Within r²SCAN, Ru2TiMoSi4 (space group Pm) is found to have a mean bond length between the Ru site and its 7 nearest neighbours of 2.534 Å.